{"compound": "CoTe", "space_group": "P63/mmc", "method": "r2SCAN", "unit cell volume [Å³]": 74.64, "number of atoms in the cell": 4, "volume per atom [Å³]": 18.66}
{"compound": "monoclinic Sr₄PSbCl₂", "space_group": "P2/m", "method": "PBEsol", "unit cell volume [Å³]": 250.4, "number of atoms in the cell": 8}
{"compound": "tetragonal Ba₂Mg₄Cu₂ZnCd", "space_group": "P4mm", "method": "HSE06", "unit cell volume [Å³]": 529.6, "number of atoms in the cell": 20}
{"compound": "monoclinic PdPTe", "space_group": "Cm", "method": "LDA", "unit cell volume (6 atoms) [Å³]": 115.2}